Crystal, Space group, Functional, Result
Li8HgAl2 intermetallic, "R-3m, no. 166", DFT (r2SCAN), permittivity at 633 nm (ε1) -11; permittivity at 633 nm (ε2) 3.6
Sc2GeP, "R-3m, no. 166", DFT (r2SCAN), permittivity at 633 nm (ε1) 5.8; permittivity at 633 nm (ε2) 19
La7In3N2, Cmmm, DFT (r2SCAN), permittivity at 633 nm (ε1) -5.5; permittivity at 633 nm (ε2) 19
Ca2Pt3AuAl4 intermetallic, "P-4m2, no. 115", DFT (r2SCAN), permittivity at 633 nm (ε1) -14; permittivity at 633 nm (ε2) 13
Sc2Ni2Ga3, C2/m, DFT (r2SCAN), permittivity at 633 nm (ε1) 0.07; permittivity at 633 nm (ε2) 16
ZrPtZn intermetallic, "Pnma, no. 62", DFT (r2SCAN), permittivity at 633 nm (ε1) -3.5; permittivity at 633 nm (ε2) 19
calcium rhodium zinc boride Ca2Rh5ZnB2, "P4/mbm, no. 127", DFT (r2SCAN), permittivity at 633 nm (ε1) -1.7; permittivity at 633 nm (ε2) 15
Pd8AuIn2, C2/m, DFT (r2SCAN), permittivity at 633 nm (ε1) -8.2; permittivity at 633 nm (ε2) 17
yttrium ruthenium iridium germanide Y2Ru3IrGe4, "P-4m2, no. 115", DFT (r2SCAN), permittivity at 633 nm (ε1) 6.2; permittivity at 633 nm (ε2) 14
La6As3PS2, C2/m, r2SCAN+rVV10, permittivity at 633 nm (ε1) 8.5; permittivity at 633 nm (ε2) 3.9
V5Cr3 intermetallic, "P4/mmm, no. 123", DFT (r2SCAN), permittivity at 633 nm (ε1) 6.9; permittivity at 633 nm (ε2) 29
Y5Ge2Sb2, "Cmce, no. 64", r2SCAN+rVV10, permittivity at 633 nm (ε1) 7.1; permittivity at 633 nm (ε2) 16
CaAuBi2, P4/nmm, r2SCAN+rVV10, permittivity at 633 nm (ε1) -6.2; permittivity at 633 nm (ε2) 16
LaAu3Al4 intermetallic, "P4/mmm, no. 123", DFT (r2SCAN), permittivity at 633 nm (ε1) -5.0; permittivity at 633 nm (ε2) 9.6
barium calcium copper germanide BaCa2Cu2Ge2, "R-3m, no. 166", DFT (r2SCAN), permittivity at 633 nm (ε1) 13; permittivity at 633 nm (ε2) 17
YAg3 intermetallic, "Pm-3n, no. 223", DFT (r2SCAN), permittivity at 633 nm (ε1) -5.7; permittivity at 633 nm (ε2) 31
zinc nickel telluride ZnNiTe, "R3m, no. 160", r2SCAN+rVV10, permittivity at 633 nm (ε1) 0.42; permittivity at 633 nm (ε2) 13
HfNiP, P63/mmc, DFT (r2SCAN), permittivity at 633 nm (ε1) 6.3; permittivity at 633 nm (ε2) 13
La4CS3, "P2/c, no. 13", DFT (r2SCAN), permittivity at 633 nm (ε1) 2.7; permittivity at 633 nm (ε2) 3.4
YNiZn2 intermetallic, "Cmcm, no. 63", DFT (r2SCAN), permittivity at 633 nm (ε1) -9.9; permittivity at 633 nm (ε2) 15
RhIr4 intermetallic, "I4/m, no. 87", DFT (r2SCAN), permittivity at 633 nm (ε1) -25; permittivity at 633 nm (ε2) 38
Fe3CuAl4 intermetallic, "P4/mmm, no. 123", DFT (r2SCAN), permittivity at 633 nm (ε2) 18
La2MgPd4Sn3 intermetallic, "P-4m2, no. 115", DFT (r2SCAN), permittivity at 633 nm (ε1) -2.4; permittivity at 633 nm (ε2) 13
TaCoRhCu intermetallic, "Pmmm, no. 47", DFT (r2SCAN), permittivity at 633 nm (ε1) 12; permittivity at 633 nm (ε2) 41
CaNi4Cu intermetallic, "P-6m2, no. 187", DFT (r2SCAN), permittivity at 633 nm (ε1) -9.2; permittivity at 633 nm (ε2) 20
zirconium iridium carbide Zr4IrC2, "Cmcm, no. 63", DFT (r2SCAN), permittivity at 633 nm (ε1) 0.71; permittivity at 633 nm (ε2) 15
Pd2Pt2Au3 intermetallic, "C2/m, no. 12", DFT (r2SCAN), permittivity at 633 nm (ε1) -14; permittivity at 633 nm (ε2) 18
platinum telluride Pt2Te3, "R-3c, no. 167", r2SCAN+rVV10, permittivity at 633 nm (ε1) 0.56; permittivity at 633 nm (ε2) 16
hafnium gallium carbide Hf4GaC3, "P6_3/mmc, no. 194", DFT (r2SCAN), permittivity at 633 nm (ε1) 3.9; permittivity at 633 nm (ε2) 23
SrLaCuSi3, Fmmm, DFT (r2SCAN), permittivity at 633 nm (ε1) 8.4; permittivity at 633 nm (ε2) 16
Zr6C2N, P42/mnm, DFT (r2SCAN), permittivity at 633 nm (ε1) 3.2; permittivity at 633 nm (ε2) 13
Ba2Mg6Ga3 intermetallic, "P-62m, no. 189", DFT (r2SCAN), permittivity at 633 nm (ε1) -3.5; permittivity at 633 nm (ε2) 14